First-principles data

tetragonal CsAuBr3 perovskite | DFT (PBE) | unit-cell volume: 744.4 Å³ | number of atoms in the cell: 20
SrIn2(P2S6)2 [P2] | r2SCAN+rVV10 | unit cell volume: 455.2 Å³ | number of formula units Z: 1
Sr2H2S3 [P-3m1] | HSE06+D3 | unit cell volume: 158.4 Å³ | number of formula units Z: 1
LiFeGaF6 [P321] | PBE+U | unit cell volume: 312.1 Å³ | number of formula units Z: 3 | volume per atom: 11.56 Å³
Zr4IrPt [P4/mcc] | DFT (PBEsol) | unit cell volume (Z = 2): 235.8 Å³
HfRhP [Pnma] | DFT (PBEsol) | unit cell volume: 176.2 Å³ | number of formula units Z: 4 | volume per atom: 14.68 Å³
BaCoIrAs2 [F222] | hybrid DFT (HSE06) | unit cell volume: 402.9 Å³ | number of formula units Z: 4 | volume per atom: 20.15 Å³
Ba3SrI8 [I4/mmm] | DFT (r2SCAN) | unit cell volume (24 atoms): 1125 Å³ | volume per atom: 46.86 Å³
Y3Co5 [Cmcm] | DFT (PBE) | unit cell volume: 538.6 Å³ | number of formula units Z: 4
RbCdInF6 [Ima2] | DFT (r2SCAN) | unit cell volume (Z = 4): 716.0 Å³
MoRuFe2 [P4/mmm] | DFT (PBEsol) (remark: not the ground state) | volume of the unit cell: 48.78 Å³ | number of atoms in the cell: 4
ZrSe [P63/mmc] | revPBE | unit cell volume: 80.98 Å³ | number of atoms in the cell: 4
MgZn3S3Te [P3m1] | PET-OMAD-S+D3(BJ) (machine-learned potential) | conventional cell volume (8 atoms): 170.7 Å³ | volume per atom: 21.34 Å³
Na3CrH6 [R-3] | vdW-DF-cx | volume of the conventional unit cell (hexagonal axes, Z = 3): 344.0 Å³ | volume per atom: 11.47 Å³
TiTaNiAl9 [Fmm2] | DFT (PBE) | volume of the unit cell: 748.3 Å³ | number of formula units Z: 4
ScInAlN3 [Imm2] | DFT (PBEsol) | unit-cell volume (12 atoms): 129.3 Å³ | volume per atom: 10.78 Å³